According to r2SCAN+U, Cs2VF6 (Immm) has an electron effective mass me* along the a direction of 45 mₑ.
At the DFT-r2SCAN level, yttrium monosulphide (YS) (P63/mmc) (relaxed from the NiAs structure type) shows a ΔEf of -2.16 eV atom⁻¹.
At the DFT-r2SCAN level, Cs2KTlPb2(CO3)2AtF3 (P-6m2) shows a ρ of 5.58 g/cm3.
According to DFT-r2SCAN, YCuZn4 (Pmma) has a plasma energy ħω_p of 4.53 eV, an RMS Fermi velocity of 5.54 ×10⁵ m/s, a ρλ of 14.6 ×10⁻¹⁶ Ω m², a lowest free-carrier plasma energy of 3.39 eV, a largest principal value of ωp of 5.43 eV and a ρλ product along the best axis of 11.2 ×10⁻¹⁶ Ω m².
At the r2SCAN with HSE06 band edges level, an oxygen monovacancy in Ta9VO25 (I-4) (Wyckoff position 8g (0.18, 0.78, 0.01)) (remark: further charges may be stable) shows a 0–0 transition energy for hole capture starting from charge state +1 of 3.12 eV, a lattice reorganization energy λ (h⁺ capture, initial q = +1) of 1.04 eV, an avg. phonon energy (h⁺ capture at q = +1) of 90 meV, a lower limit of the Huang-Rhys parameter for hole capture at q = +1 of 11.5, a classical barrier ΔEb for non-radiative hole capture in the +1 charge state of 1.03 eV and a PL peak position for radiative hole capture by the +1 charge state of 2.07 eV.
At the r2SCAN+U+rVV10 level, Bi2MnBr8 (C2/m) shows a local magnetic moment on Mn of 4.55 Bohr magnetons.
At the r2SCAN+rVV10 with HSE06 band edges level, an interstitial hydrogen atom in Ba2GeSb4S10 (P42/mbc) (optimal growth conditions for forming the defect) (remark: further charges may be stable) shows a defect formation energy E^f for a mid-gap Fermi level of 0.81 eV.
According to r2SCAN0, hexagonal lanthanum oxysulphide (P-3m1) has a computed smallest valence-to-conduction band separation at the same k-point of 5.32 eV.
At the DFT-r2SCAN level, a neutral barium monovacancy in dibarium trisilicate (Ba2Si3O8) (P21) (under Ba-rich growth conditions, 2a site at x = 0.08, y = 0.95, z = 0.61) shows an E_form of 11.05 eV.
At the DFT-r2SCAN level, CaNi2Al5 (Immm) shows a real part of the dielectric function at 633 nm of 1.1 and an optical dielectric constant (imaginary part, 633 nm) of 19.
According to DFT-r2SCAN, Ca2CuZn2P3 (P63/mmc) has a me* in the ab plane of 0.66 mₑ and an electron effective mass me* along the c direction of 0.39 mₑ.
According to DFT-r2SCAN, Zr2W4Al3C3 (C2/c) has an electronic density of states N(EF) with SO coupling of 0.43 per eV per atom and an atomization energy per atom with SOC of 6.66 eV atom⁻¹.